r2SCAN meta-GGA run on Co3NiP2 in Pmc21 finished: plasma frequency ω_p = 0.97 eV, root-mean-square Fermi velocity = 1.06 ×10⁵ m/s, bulk resistivity × electron mean free path = 62.7 ×10⁻¹⁶ Ω m², ω_p,min = 0.92 eV, max. plasma freq. = 1.02 eV, resistivity scaling figure of merit ρλ for the best axis = 53.0 ×10⁻¹⁶ Ω m²
r2SCAN+rVV10 run on BeC4O4·4H2O in Cmcm finished: m_h* (∥ a) = 3.4 m_e, c-axis hole mass m_h,c = 15 m_e
r2SCAN meta-GGA run on LiTlInF6 in P312 finished: average electron effective mass = 1.90 m_e
HSE06 + SOC run on SrGaAlTe4 in P4/nbm finished: a-axis Seebeck coefficient α_a (undoped, T = 900 K) = -484 uV/K, undoped c-axis Seebeck coefficient at 900 K = -269 uV/K
r2SCAN+rVV10 run on Rb2TlPaBr8 in P2/m finished: EFG V_zz (Rb) = 4.58 ×10²¹ V/m², Rb-site field-gradient asymmetry parameter = 0.44, magnitude of the Rb quadrupole coupling constant = 14.8 MHz, max. NQR freq. (Rb) = 7.62 MHz, EFG V_zz (Tl) = -28.3 ×10²¹ V/m², Tl-site field-gradient asymmetry parameter = 0.17
r2SCAN meta-GGA run on α-Ti in P63/mmc, dilute Rh solute (remark: it replaces Ti) finished: solution energy referenced to the solute's elemental chemical potential = -0.95 eV, ΔH_sol at saturation = 1.05 eV, solute relaxation volume = -6.1 Å³ per solute atom, vacancy–solute binding energy at the most strongly binding neighbor site = 0.32 eV
r2SCAN meta-GGA run on TaMnNi2 in P4/mmm finished: elastic modulus c11 = 267 GPa, elastic modulus c12 = 171 GPa, elastic modulus c13 = 149 GPa, elastic modulus c33 = 350 GPa, elastic modulus c44 = 139 GPa, elastic modulus c66 = 142 GPa
derived from AMSET without the carriers' screening of phonons (r2SCAN's bands fitted to HSE06's, with spin-orbit coupling), and from the phonons' Boltzmann equation (r2SCAN) run on chalcopyrite CdSnP2 in I-42d finished: maximum p-type thermoelectric figure of merit at 600 K (κ_L scaled from 300 K) = 0.246
r2SCAN+rVV10 run on NiAl(110) on SiC(11−20) (4H structure) finished: interfacial separation = 1.94 angstrom
r2SCAN meta-GGA run on La4PtO8 in Cmmm, at 3 gigapascals (remark: doubtful) finished: directionally averaged hole effective mass (harmonic mean) = 8.576 m_e
vdW-DF3-opt1 run on TaW2Ge6 in C222 finished: average DOS within approximately ±0.2 eV of the Fermi level = 0.378 states/eV per atom
r2SCAN meta-GGA run on Zr2CoCuSn2 in P3m1 finished: magnitude of the Cu quadrupole coupling constant = 3.62 MHz, max. NQR freq. (Cu) = 1.81 MHz
r2SCAN+D3 run on LiSrBO3 in P21/c finished: formation energy = -2.9 eV/atom
r2SCAN+rVV10 shifted to the HSE06 gap run on KLiSnAs2 in C2/m finished: RI (long-wavelength limit) = 2.97, clamped-ion dielectric permittivity ε(∞) = 8.85, refractive index at 589 nm = 3.08, double refraction at long wavelengths = 0.557, birefringence (λ = 589 nm) = 0.301, photon energy hν at the 1 per micron onset of direct absorption = 0.67 eV
r2SCAN meta-GGA run on Y2WO6 (100) surface in P2/c, terminated by a half-occupied layer of YO2 over O finished: energy of occupied surface states above the valence band maximum = 0.22 eV, isotropic part of the surface stress tensor (positive for tension) = 0.2 N/m
HSE06 hybrid DFT run on CuAu-type In0.5Ga0.5As, complex formed by substitutional Si on the Ga site and a vacant In site, ordered alloy (remark: Si_Ga–v_In(-2) can rearrange into a lower defect; Si_Ga–v_In can rearrange into a lower defect; v_In can rearrange into a lower defect) finished: binding energy of the complex for Fermi energy at the conduction band edge (positive if bound) = 0.81 eV
r2SCAN meta-GGA run on Ba6Zn6HfS14 in I4/mcm finished: m_h (∥ ab) = 3.9 m_e, c-axis hole mass m_h,c = 1.7 m_e
HISS run on Ag2Se in Pnma finished: calculated band gap E_g = 0.3 eV; vs experiment: Ag2Se (P212121): band gap 0.07 eV (approximate)
r2SCAN meta-GGA run on ZrVGe (001) surface in I4/mmm, terminated by Zr over Ge finished: γ_surf = 1.8 J m⁻²
r2SCAN meta-GGA run on La2Ir2Zn in C2/c finished: 3d orbital population per Zn atom (occupied states) = 9.9, centroid of the occupied Zn 3d PDOS (E_F = 0) = -7.19 eV
r2SCAN+rVV10 run on Cs2PaUSe6 in Fm-3m finished: net magnetization = 0.0 μ_B/atom
r2SCAN+U run on BaCo2Si2O7 in C2/c finished: mean on-site force constant Φ_ii of Ba = 85 N/m, mean on-site force constant Φ_ii of Co = 194 N/m, mean on-site force constant Φ_ii of Si = 731 N/m, mean on-site force constant Φ_ii of O = 293 N/m
r2SCAN+rVV10 run on Ba2Sr2Sb2S in I4/mmm finished: EFG V_zz (Ba) = -10.5 ×10²¹ V/m², Ba-site field-gradient asymmetry parameter = 0.00, magnitude of the Ba quadrupole coupling constant = 59.7 MHz, max. NQR freq. (Ba) = 29.8 MHz, EFG V_zz (Sr) = -11.6 ×10²¹ V/m², Sr-site field-gradient asymmetry parameter = 0.16
r2SCAN, intrinsic part, bands filled at 300 K run on InSb2Te4 in R-3m finished: r2SCAN spin Hall conductivity with spin polarization parallel to the spin current = 40 ħ/e S/cm, spin-Hall conductivity (SHC) at the r²SCAN level = 90 ħ/e S/cm